Simulation summary

r²SCAN shifted to the HSE06 gap run on A-Nd2O3 (remark: 4f levels left out) finished: optical absorption edge at 1 μm⁻¹ (direct transitions only) = 5.90 eV, calculated E_onset − E_g = 0.64 eV, optical absorption edge at 10 μm⁻¹ (direct transitions only) = 6.05 eV, direct optical absorption coefficient α at λ = 589 nm = 0.00 per μm, ideal PCE at 0.5 μm absorber thickness (direct transitions only) = 0.0 %
r²SCAN+rVV10 shifted to the HSE06 gap run on C15H10CsNO4 [#4] finished: optical absorption edge at 1 μm⁻¹ (direct transitions only) = 2.96 eV, calculated E_onset − E_g = 0.09 eV, optical absorption edge at 10 μm⁻¹ (direct transitions only) = 3.25 eV, direct optical absorption coefficient α at λ = 589 nm = 0.00 per μm, ideal PCE at 0.5 μm absorber thickness (direct transitions only) = 4.7 %
r²SCAN shifted to the HSE06 gap run on TlPuHF6 [#1] finished: optical absorption edge at 1 μm⁻¹ (direct transitions only) = 3.19 eV, calculated E_onset − E_g = 0.14 eV, optical absorption edge at 10 μm⁻¹ (direct transitions only) = 5.66 eV, direct optical absorption coefficient α at λ = 589 nm = 0.00 per μm, ideal PCE at 0.5 μm absorber thickness (direct transitions only) = 2.3 %
r²SCAN shifted to the HSE06 gap run on Na3BiPu2S6 [#12] finished: optical absorption edge at 1 μm⁻¹ (direct transitions only) = 3.00 eV, calculated E_onset − E_g = 0.17 eV, optical absorption edge at 10 μm⁻¹ (direct transitions only) = 4.38 eV, direct optical absorption coefficient α at λ = 589 nm = 0.00 per μm, ideal PCE at 0.5 μm absorber thickness (direct transitions only) = 5.0 %